DFT results

mBEEF predicts that In2PN in P-4m2 has a unit cell volume (Z = 1) of 81.14 Å³ and a volume per atom of 20.29 Å³.

r2SCAN+D4 gives Ba3Gd2P4S16 in Pbcn a unit cell volume of 2504 Å³ and a number of formula units Z of 4.

r2SCAN predicts that IrPtNi2Ge2 in P4mm has a unit cell volume (Z = 1) of 79.94 Å³.

r2SCAN gives Mg3Ni2H12 in P-4m2 a unit cell volume (17 atoms) of 126.1 Å³ and a volume per atom of 7.420 Å³.

HSE06+D3 predicts that C2H4P4 in Cc has a unit cell volume (Z = 4) of 709.2 Å³.

LDA predicts that ZrSe3 in P21/m has a unit cell volume (Z = 2) of 178.5 Å³ and a volume per atom of 22.31 Å³.

r2SCAN gives Na2W6N9 in P-62m a unit cell volume (Z = 1) of 191.1 Å³.

r2SCAN predicts that TaRh6Tl5 in Cmmm has a unit cell volume of 419.5 Å³ and a number of atoms in the cell of 24.

PBE predicts that CuAu-type InGaP2 has a unit cell volume of 94.15 Å³ and a number of atoms in the cell of 4.

HISS+SOC gives Cu6Ga in R-3m a unit cell volume (hexagonal axes, 21 atoms) of 257.6 Å³ and a volume per atom of 12.27 Å³.

r2SCAN+rVV10 predicts that In4AlPAs4 in Imm2 has a unit cell volume of 528.2 Å³, a number of atoms in the cell of 20 and a volume per atom of 26.41 Å³.

PBE+U predicts that TiMn3Ag2O8 in Cmc2_1 has a unit cell volume of 681.5 Å³ and a number of atoms in the cell of 56.

PET-OMat-S (machine-learned potential) gives ScTaO4 in P2_1/c a unit cell volume of 287.9 Å³ and a number of atoms in the cell of 24.

HSE06+D3(BJ) predicts that TaWSe3Te in P3m1 has a unit cell volume (6 atoms) of 124.4 Å³.

r2SCAN gives K2(ClO4)Cl in P4/nmm a unit cell volume of 362.1 Å³ and a number of formula units Z of 2.

MACE-MPA-0+D3(BJ) (machine-learned potential) gives chalcopyrite LiInTe2 in I-42d a unit cell volume of 505.7 Å³, a number of atoms in the cell of 16 and a volume per atom of 31.61 Å³.

r2SCAN+rVV10 predicts that LaYNi2Te5 in C2 has a unit cell volume of 3838 Å³ and a number of formula units Z of 16.

PBE+D3(BJ) predicts that Bi2SbTe3 in P3m1 has a unit cell volume of 392.1 Å³, a number of formula units Z of 2 and a volume per atom of 32.68 Å³.

r2SCAN gives HfIr in P4/mmm a unit cell volume of 34.53 Å³ and a number of formula units Z of 1.

r2SCAN predicts that Zr2TiNi4Sb4 in I-42m has a unit cell volume (Z = 2) of 429.7 Å³.

HSE06 gives Sr3OS2 in P-3m1 a unit cell volume (Z = 1) of 142.0 Å³.

r2SCAN predicts that Y3BiS6 in P2_1/m has a unit cell volume of 449.0 Å³, a number of atoms in the cell of 20 and a volume per atom of 22.45 Å³.

optB86b-vdW predicts that Pt7Zn in Fm-3m has a unit cell volume of 484.6 Å³ and a number of formula units Z of 4.

PBEsol gives Pd3Sn7 in Im-3m a unit cell volume (40 atoms) of 884.6 Å³.